DFT results

holmium mercury oxide Ho$_{2}$HgO$_{4}$ (C2/m); r²SCAN; heat capacity C$_{v}$ at 50 K: 36.4 J/(mol K); heat capacity C$_{v}$ at 100 K: 73.5 J/(mol K); heat capacity C$_{v}$ at 200 K: 121.1 J/(mol K); heat capacity C$_{v}$ at 298 K: 143.5 J/(mol K); heat capacity C$_{v}$ at 600 K: 165.2 J/(mol K); heat capacity C$_{v}$ at 1000 K: 170.8 J/(mol K)
Pd2TiIn (Fm-3m); r²SCAN; ΔE$_{hull}$: 0.0 meV/atom; energy of cohesion: 4.44 eV/atom; DOS(E$_{F}$): 0.84 per eV per atom; bare electronic specific heat coefficient γ: 7.96 mJ/(mol K²); D$_{calc}$: 9.51 g/cc
sodium bismuth oxide Na$_{3}$BiO$_{3}$ (I-43m); r²SCAN; vibrational entropy S$_{vib}$ at T = 50 K: 16.1 J/(mol K); vibrational entropy S$_{vib}$ at T = 100 K: 53.9 J/(mol K); vibrational entropy S$_{vib}$ at T = 200 K: 128.8 J/(mol K); vibrational entropy S$_{vib}$ at T = 298 K: 184.8 J/(mol K); vibrational entropy S$_{vib}$ at T = 600 K: 297.5 J/(mol K); vibrational entropy S$_{vib}$ at T = 1000 K: 384.3 J/(mol K)
Ca2GaAl3 (Pmm2); r²SCAN; ΔE$_{hull}$: 66 meV/atom; energy of cohesion: 3.32 eV/atom; DOS(E$_{F}$): 0.41 per eV per atom; bare electronic specific heat coefficient γ: 5.82 mJ/(mol K²); D$_{calc}$: 2.80 g/cc
cobalt hafnium germanide Co$_{2}$Hf$_{3}$Ge$_{4}$ (C2/m); PBEsol+DMFT; electronic specific heat coefficient C$_{el}$/T: 15.084 mJ/(mol K²)
intermetallic Mg$_{10}$Zn$_{3}$In$_{3}$ (P-62m); r²SCAN; ΔE$_{hull}$: 72 meV/atom; energy of cohesion: 1.85 eV/atom; DOS(E$_{F}$): 0.33 per eV per atom; bare electronic specific heat coefficient γ: 12.3 mJ/(mol K²); D$_{calc}$: 3.81 g/cc
zirconium iron phosphide ZrFe$_{2}$P$_{2}$ (P-3m1); r²SCAN; ΔE$_{hull}$: 55 meV/atom; energy of cohesion: 5.14 eV/atom; DOS(E$_{F}$): 0.62 per eV per atom; bare electronic specific heat coefficient γ: 7.30 mJ/(mol K²); D$_{calc}$: 5.95 g/cc
V2CrCo3Ga2 (Pn-3m); PBEsol+DMFT at 600 K with a fixed double counting; share of the density of states projected onto magnetic ions at the poorer gap edge in dynamical mean-field theory (0 if there is no gap or a wide band sets it): 0.00 %; electronic heat capacity coefficient by DMFT: 27.60 mJ/(mol K²)
niobium selenide Nb$_{2}$Se (P4/nmm), ultrathin sheet, 1L nanosheet; PBEsol+DMFT; electronic specific heat coefficient C$_{el}$/T: 5.415 mJ/(mol K²)
intermetallic VFeIrNi (Pmmm), (001) plane strained biaxially by +0.5%; PBEsol+DMFT; electronic specific heat coefficient C$_{el}$/T: 16.364 mJ/(mol K²)
TaNi2Ir (Amm2); r²SCAN; ΔE$_{hull}$: 16 meV/atom; energy of cohesion: 6.58 eV/atom; DOS(E$_{F}$): 0.28 per eV per atom; bare electronic specific heat coefficient γ: 2.68 mJ/(mol K²); D$_{calc}$: 15.54 g/cc; energy of formation including the spin-orbit interaction: -0.486 eV/atom
MnNi5Si (P4/mmm); r²SCAN; ΔE$_{hull}$: 119 meV/atom; energy of cohesion: 4.68 eV/atom; DOS(E$_{F}$): 0.77 per eV per atom; bare electronic specific heat coefficient γ: 12.67 mJ/(mol K²); D$_{calc}$: 7.73 g/cc